Computed values

Within r²SCAN, PdZnInGa in Cm is found to have a Pd 4d PDOS per atom integrated over occupied states of 9.4, an occupied Pd 4d band centre relative to EF of -3.60 eV, a Zn 3d PDOS per atom integrated over occupied states of 10, an occupied Zn 3d band centre relative to EF of -7.78 eV, an In 5s PDOS per atom integrated over occupied states of 1.2 and an occupied In 5s band centre relative to EF of -6.05 eV.
Within r²SCAN+U, groatite (NaCaMn2(HPO4)2(PO4)) (absolute temperature 300 K) is found to have a lattice thermal conductivity along the a axis of 2.5 W/(m K), a lattice thermal conductivity along the b axis of 2.3 W/(m K) and a c-axis phonon thermal conductivity kph of 2.5 W/(m K).
Within r²SCAN shifted to the HSE06 gap, BaAg(SO4)2 in P-1 is found to have a theoretical absorption onset energy minus bandgap of 0.04 eV, a photon energy at which the direct absorption coefficient reaches 10 μm⁻¹ of 2.20 eV, a linear absorption coefficient (direct transitions, 589 nm) of 0.00 per μm and an ideal solar conversion efficiency of a 0.5 micron thick PV cell without phonon-assisted absorption of 18.4 %.
Within r²SCAN+rVV10, a cubic RuAl (100)/orthorhombic Sr2Nb2O7 (010) stack is found to have a shortest distance across the interface of 1.80 Å and an interfacial dipole shift of -0.45 eV.
Within r²SCAN, the (010) surface of BaBi6O4(PO4)4 in P-1 (ending in half a plane of O over half a plane of O, P, half a plane of O and O) is found to have a surface energy per unit area of 0.8 J/m^2.
CeThO4 in P4/mmm was studied in AFQMC on the volume (with the RPA's size correction), where its AFQMC atomic volume equals 13.91 Å³/atom, its AFQMC volume correction equals -0.9 % and its bulk modulus from auxiliary-field quantum Monte Carlo equals 205 GPa.
Within HSE, ZrTi2HfO8 in Cmmm is found to have a V/N of 11 Å³/atom.
Mg2CoF6 in R3 was studied in r²SCAN+U and HSE06, where its static relative permittivity equals 5.
Recoil-free γ-ray resonance absorption by iridium-193 in Y4IrIn in F-43m was studied in r²SCAN, where its chemical isomer shift of Ir relative to iridium metal equals 2.52 mm/s.
NaLiTeO4 in I-4 was studied in MACE-MPA-0 (machine-learned potential) (remark: doubtful: it relaxed to a cell whose proportions differ from the given one's by over 8%), where its min. optical phonon freq. at Γ (imag. as negative) equals 131.8 cm⁻¹.
Within r²SCAN+rVV10, Li5Cd2In2Bi5 in C2/m is found to have an incompressibility of 31 GPa.
Mg3MnTe4 in Pmn2_1 was studied in r²SCAN, where its shear modulus G equals 13 GPa and its Young's modulus equals 35 GPa.
Within r²SCAN+U, perovskite TmCoO3 is found to have a hole mass along the a-axis of 4.2 m_e, a hole effective mass along [010] of 6.6 m_e and a hole effective mass along the c axis of 8.3 m_e.
Within r²SCAN+rVV10, As3SI7 in Cm is found to have an energy above hull (E_hull) of 35 meV atom⁻¹, a cohesive energy of 2.20 eV/atom, a ρ_calc of 4.94 g/cc and a heat of formation with spin-orbit effects included of -0.157 eV/atom.
NbIrSi in Pnma was studied in r²SCAN, where its real part of the relative permittivity at 633 nm equals 9.8 and its imaginary part of the dielectric function at 633 nm equals 28.
Cu3NiAl6 in Amm2 was studied in r²SCAN, where its average distance d_avg from Cu to the 8 nearest atoms equals 2.582 Å.